At the DFT (r2SCAN) level, Ni₂Al intermetallic (space group No. 62) shows a Ni 3d contribution to N(EF) in states per eV per Ni atom of 0.70 and an Al 3p contribution to N(EF) in states per eV per Al atom of 0.27. According to DFT (r2SCAN), the lanthanum rhodium platinum germanide La₃Rh₂Pt₂Ge₄ (space group No. 71) has a La 5d contribution to N(EF) in states per eV per La atom of 0.76, a La 4f contribution to N(EF) in states per eV per La atom of 0.084, a Rh 4d contribution to N(EF) in states per eV per Rh atom of 0.37, a Pt 5d contribution to N(EF) in states per eV per Pt atom of 0.24, a Ge 4s contribution to N(EF) in states per eV per Ge atom of 0.017 and a Ge 4p contribution to N(EF) in states per eV per Ge atom of 0.43.